Calculated properties

According to r2SCAN + spin-orbit coupling, electrons in the conduction band of CdCu2GeTe2Se2 (C2) (remark: The undoped crystal's own electrons and holes change the coefficient by 10 μV/K or more up to 10¹⁹ per cm³ at 600 K and up to 10¹⁹ at 900 K, and the second set's often at heavier doping and lower temperature too. Those values hang on the gap, and on giving electrons and holes the same relaxation time. r2SCAN usually makes a gap too narrow. HSE06 gives these bands a gap of 0.69 eV) has a thermoelectric power (TEP) at 300 K with doping of 1e+18 per cubic centimetre of -159 uV/K, a thermoelectric power (TEP) at 300 K with doping of 1e+19 per cubic centimetre of -114 uV/K and a thermoelectric power (TEP) at 300 K with doping of 1e+20 per cubic centimetre of -61 uV/K.
At the HSE06 + spin-orbit coupling level, valence-band holes in hexagonal BiPO4 (P3_121) shows a thermoelectric power (TEP) at 300 K with doping of 1e+18 per cubic centimetre of 713 uV/K, a thermoelectric power (TEP) at 300 K with doping of 1e+19 per cubic centimetre of 514 uV/K, a thermoelectric power (TEP) at 300 K with doping of 1e+20 per cubic centimetre of 316 uV/K and a thermoelectric power (TEP) at 300 K with doping of 1e+21 per cubic centimetre of 121 uV/K.
According to HSE06 + spin-orbit coupling, holes in TiP2O7 (Pa-3) (remark: The holes are so heavy that they may hop rather than move in bands, which the calculation assumes) has a thermoelectric power (TEP) at 300 K with doping of 1e+18 per cubic centimetre of 793 uV/K, a thermoelectric power (TEP) at 300 K with doping of 1e+19 per cubic centimetre of 595 uV/K, a thermoelectric power (TEP) at 300 K with doping of 1e+20 per cubic centimetre of 396 uV/K and a thermoelectric power (TEP) at 300 K with doping of 1e+21 per cubic centimetre of 196 uV/K.
According to r2SCAN + spin-orbit coupling, electrons in the conduction band of AuDyGe (P6_3mc) (remark: The undoped crystal's own electrons and holes change the coefficient by 10 μV/K or more up to 10²¹ per cm³ at 300 K, up to 10²¹ at 600 K and up to 10²¹ at 900 K, and the second set's often at heavier doping and lower temperature too. Those values hang on the overlap, and on giving electrons and holes the same relaxation time. r2SCAN can close a real gap. In the DFT code and without spin-orbit coupling, HSE06 gives these bands no gap) has a thermoelectric power (TEP) at 300 K with doping of 1e+18 per cubic centimetre of -33 uV/K, a thermoelectric power (TEP) at 300 K with doping of 1e+19 per cubic centimetre of -34 uV/K, a thermoelectric power (TEP) at 300 K with doping of 1e+20 per cubic centimetre of -47 uV/K and a thermoelectric power (TEP) at 300 K with doping of 1e+21 per cubic centimetre of -68 uV/K.
At the HSE06 + spin-orbit coupling level, holes in Cu3Mg2SbO6 (R-3c) shows a thermoelectric power (TEP) at 300 K with doping of 1e+18 per cubic centimetre of 722 uV/K, a thermoelectric power (TEP) at 300 K with doping of 1e+19 per cubic centimetre of 524 uV/K, a thermoelectric power (TEP) at 300 K with doping of 1e+20 per cubic centimetre of 329 uV/K and a thermoelectric power (TEP) at 300 K with doping of 1e+21 per cubic centimetre of 164 uV/K.
At the HSE06 + spin-orbit coupling level, valence-band holes in Ba3GeO5 (P-43m) shows a thermoelectric power (TEP) at 300 K with doping of 1e+18 per cubic centimetre of 771 uV/K, a thermoelectric power (TEP) at 300 K with doping of 1e+19 per cubic centimetre of 573 uV/K, a thermoelectric power (TEP) at 300 K with doping of 1e+20 per cubic centimetre of 374 uV/K and a thermoelectric power (TEP) at 300 K with doping of 1e+21 per cubic centimetre of 178 uV/K.
According to HSE06 + spin-orbit coupling, electrons in the conduction band of WSc6O12 (R-3) (remark: The electrons are so heavy that they may hop rather than move in bands, which the calculation assumes) has a thermoelectric power (TEP) at 300 K with doping of 1e+18 per cubic centimetre of -755 uV/K, a thermoelectric power (TEP) at 300 K with doping of 1e+19 per cubic centimetre of -557 uV/K, a thermoelectric power (TEP) at 300 K with doping of 1e+20 per cubic centimetre of -358 uV/K and a thermoelectric power (TEP) at 300 K with doping of 1e+21 per cubic centimetre of -154 uV/K.
At the HSE06 + spin-orbit coupling level, electrons in RbAlF4 (P4/mmm) shows a thermoelectric power (TEP) at 300 K with doping of 1e+18 per cubic centimetre of -404 uV/K, a thermoelectric power (TEP) at 300 K with doping of 1e+19 per cubic centimetre of -213 uV/K and a thermoelectric power (TEP) at 300 K with doping of 1e+20 per cubic centimetre of -69 uV/K.
According to HSE06 + spin-orbit coupling, electrons in the conduction band of ZnHgMg2Se4 (I-42m) has a thermoelectric power (TEP) at 300 K with doping of 1e+18 per cubic centimetre of -261 uV/K, a thermoelectric power (TEP) at 300 K with doping of 1e+19 per cubic centimetre of -99 uV/K and a thermoelectric power (TEP) at 300 K with doping of 1e+20 per cubic centimetre of -26 uV/K.
According to r2SCAN + spin-orbit coupling, valence-band holes in Bi2OSe2 (Cmc2_1) (remark: The undoped crystal's own electrons and holes change the coefficient by 10 μV/K or more up to 10¹⁸ per cm³ at 600 K and up to 10¹⁹ at 900 K, and the second set's often at heavier doping and lower temperature too. Those values, of which some even have their sign reversed, hang on the gap, and on giving electrons and holes the same relaxation time. r2SCAN usually makes a gap too narrow. HSE06 gives these bands a gap of 0.79 eV) has a thermoelectric power (TEP) at 300 K with doping of 1e+18 per cubic centimetre of 477 uV/K, a thermoelectric power (TEP) at 300 K with doping of 1e+19 per cubic centimetre of 285 uV/K, a thermoelectric power (TEP) at 300 K with doping of 1e+20 per cubic centimetre of 124 uV/K and a thermoelectric power (TEP) at 300 K with doping of 1e+21 per cubic centimetre of 49 uV/K.
At the r2SCAN + spin-orbit coupling level, valence-band holes in Y2BaSi2O7F2 (P-1) (remark: The holes are so heavy that they may hop rather than move in bands, which the calculation assumes) shows a thermoelectric power (TEP) at 300 K with doping of 1e+18 per cubic centimetre of 702 uV/K, a thermoelectric power (TEP) at 300 K with doping of 1e+19 per cubic centimetre of 504 uV/K, a thermoelectric power (TEP) at 300 K with doping of 1e+20 per cubic centimetre of 305 uV/K and a thermoelectric power (TEP) at 300 K with doping of 1e+21 per cubic centimetre of 107 uV/K.
According to HSE06 + spin-orbit coupling, valence-band holes in HfMgO3 (R-3) has a thermoelectric power (TEP) at 300 K with doping of 1e+18 per cubic centimetre of 835 uV/K, a thermoelectric power (TEP) at 300 K with doping of 1e+19 per cubic centimetre of 637 uV/K, a thermoelectric power (TEP) at 300 K with doping of 1e+20 per cubic centimetre of 438 uV/K and a thermoelectric power (TEP) at 300 K with doping of 1e+21 per cubic centimetre of 239 uV/K.
According to r2SCAN + spin-orbit coupling, electrons in the conduction band of AgSbO3 (Fd-3m) (remark: The undoped crystal's own electrons and holes change the coefficient by 10 μV/K or more up to 10¹⁸ per cm³ at 900 K, and the second set's often at heavier doping and lower temperature too. Those values hang on the gap, and on giving electrons and holes the same relaxation time. r2SCAN usually makes a gap too narrow. HSE06 gives these bands a gap of 2.00 eV) has a thermoelectric power (TEP) at 300 K with doping of 1e+18 per cubic centimetre of -320 uV/K, a thermoelectric power (TEP) at 300 K with doping of 1e+19 per cubic centimetre of -141 uV/K and a thermoelectric power (TEP) at 300 K with doping of 1e+20 per cubic centimetre of -37 uV/K.
At the HSE06 + spin-orbit coupling level, valence-band holes in TiNa2OS2 (P2_1/c) shows a thermoelectric power (TEP) at 300 K with doping of 1e+18 per cubic centimetre of 678 uV/K, a thermoelectric power (TEP) at 300 K with doping of 1e+19 per cubic centimetre of 480 uV/K, a thermoelectric power (TEP) at 300 K with doping of 1e+20 per cubic centimetre of 288 uV/K and a thermoelectric power (TEP) at 300 K with doping of 1e+21 per cubic centimetre of 122 uV/K.
According to r2SCAN + spin-orbit coupling, electrons in Ba5Cd2Sb4O2 (C2/m) (remark: The undoped crystal's own electrons and holes change the coefficient by 10 μV/K or more up to 10¹⁸ per cm³ at 300 K, up to 10¹⁹ at 600 K and up to 10²⁰ at 900 K, and the second set's often at heavier doping and lower temperature too. Those values hang on the gap, and on giving electrons and holes the same relaxation time. r2SCAN usually makes a gap too narrow. HSE06 gives these bands a gap of 0.37 eV) has a thermoelectric power (TEP) at 300 K with doping of 1e+18 per cubic centimetre of -197 uV/K, a thermoelectric power (TEP) at 300 K with doping of 1e+19 per cubic centimetre of -256 uV/K and a thermoelectric power (TEP) at 300 K with doping of 1e+20 per cubic centimetre of -93 uV/K.
According to HSE06 + spin-orbit coupling, electrons in the conduction band of BiLaS3 (P2_1/m) has a thermoelectric power (TEP) at 300 K with doping of 1e+18 per cubic centimetre of -418 uV/K, a thermoelectric power (TEP) at 300 K with doping of 1e+19 per cubic centimetre of -228 uV/K, a thermoelectric power (TEP) at 300 K with doping of 1e+20 per cubic centimetre of -87 uV/K and a thermoelectric power (TEP) at 300 K with doping of 1e+21 per cubic centimetre of -17 uV/K.
At the HSE06 + spin-orbit coupling level, electrons in the conduction band of PbSe2O6 (P2_1/c) shows a thermoelectric power (TEP) at 300 K with doping of 1e+18 per cubic centimetre of -525 uV/K, a thermoelectric power (TEP) at 300 K with doping of 1e+19 per cubic centimetre of -328 uV/K, a thermoelectric power (TEP) at 300 K with doping of 1e+20 per cubic centimetre of -149 uV/K and a thermoelectric power (TEP) at 300 K with doping of 1e+21 per cubic centimetre of -38 uV/K.
At the HSE06 + spin-orbit coupling level, electrons in the conduction band of 3R-InAgO2 shows a thermoelectric power (TEP) at 300 K with doping of 1e+18 per cubic centimetre of -352 uV/K, a thermoelectric power (TEP) at 300 K with doping of 1e+19 per cubic centimetre of -167 uV/K and a thermoelectric power (TEP) at 300 K with doping of 1e+20 per cubic centimetre of -47 uV/K.
At the r2SCAN + spin-orbit coupling level, holes in ZrAl3-type Pd3In (I4/mmm) (remark: The undoped crystal's own electrons and holes change the coefficient by 10 μV/K or more up to 10²¹ per cm³ at 300 K, up to 10²¹ at 600 K and up to 10²¹ at 900 K, and the second set's often at heavier doping and lower temperature too. Those values, of which some even have their sign reversed, hang on the overlap, and on giving electrons and holes the same relaxation time) shows a thermoelectric power (TEP) at 300 K with doping of 1e+18 per cubic centimetre of 5 uV/K, a thermoelectric power (TEP) at 300 K with doping of 1e+19 per cubic centimetre of 5 uV/K, a thermoelectric power (TEP) at 300 K with doping of 1e+20 per cubic centimetre of 4 uV/K and a thermoelectric power (TEP) at 300 K with doping of 1e+21 per cubic centimetre of -3 uV/K.
According to HSE06 + spin-orbit coupling, electrons in the conduction band of melilite-type ZnBa2Ge2O7 has a thermoelectric power (TEP) at 300 K with doping of 1e+18 per cubic centimetre of -373 uV/K, a thermoelectric power (TEP) at 300 K with doping of 1e+19 per cubic centimetre of -185 uV/K and a thermoelectric power (TEP) at 300 K with doping of 1e+20 per cubic centimetre of -54 uV/K.
At the r2SCAN + spin-orbit coupling level, electrons in the conduction band of FeOCl-type TiNBr (remark: The undoped crystal's own electrons and holes change the coefficient by 10 μV/K or more up to 10¹⁸ per cm³ at 900 K, and the second set's often at heavier doping and lower temperature too. Those values hang on the gap, and on giving electrons and holes the same relaxation time. r2SCAN usually makes a gap too narrow. HSE06 gives these bands a gap of 1.61 eV) shows a thermoelectric power (TEP) at 300 K with doping of 1e+18 per cubic centimetre of -477 uV/K, a thermoelectric power (TEP) at 300 K with doping of 1e+19 per cubic centimetre of -279 uV/K, a thermoelectric power (TEP) at 300 K with doping of 1e+20 per cubic centimetre of -91 uV/K and a thermoelectric power (TEP) at 300 K with doping of 1e+21 per cubic centimetre of -10 uV/K.
According to r2SCAN + spin-orbit coupling, valence-band holes in RhPrC2 (Amm2) (remark: The undoped crystal's own electrons and holes change the coefficient by 10 μV/K or more up to 10²¹ per cm³ at 300 K, up to 10²¹ at 600 K and up to 10²¹ at 900 K, and the second set's often at heavier doping and lower temperature too. Those values, of which some even have their sign reversed, hang on the overlap, and on giving electrons and holes the same relaxation time. r2SCAN can close a real gap) has a thermoelectric power (TEP) at 300 K with doping of 1e+18 per cubic centimetre of -7 uV/K, a thermoelectric power (TEP) at 300 K with doping of 1e+19 per cubic centimetre of -7 uV/K, a thermoelectric power (TEP) at 300 K with doping of 1e+20 per cubic centimetre of -7 uV/K and a thermoelectric power (TEP) at 300 K with doping of 1e+21 per cubic centimetre of -6 uV/K.
According to HSE06 + spin-orbit coupling, electrons in Sr2CaMoO6 (Fm-3m) has a thermoelectric power (TEP) at 300 K with doping of 1e+18 per cubic centimetre of -620 uV/K, a thermoelectric power (TEP) at 300 K with doping of 1e+19 per cubic centimetre of -423 uV/K, a thermoelectric power (TEP) at 300 K with doping of 1e+20 per cubic centimetre of -231 uV/K and a thermoelectric power (TEP) at 300 K with doping of 1e+21 per cubic centimetre of -83 uV/K.
According to HSE06 + spin-orbit coupling, valence-band holes in WSc2O6 (P321) (remark: The holes are so heavy that they may hop rather than move in bands, which the calculation assumes) has a thermoelectric power (TEP) at 300 K with doping of 1e+18 per cubic centimetre of 756 uV/K, a thermoelectric power (TEP) at 300 K with doping of 1e+19 per cubic centimetre of 558 uV/K, a thermoelectric power (TEP) at 300 K with doping of 1e+20 per cubic centimetre of 360 uV/K and a thermoelectric power (TEP) at 300 K with doping of 1e+21 per cubic centimetre of 166 uV/K.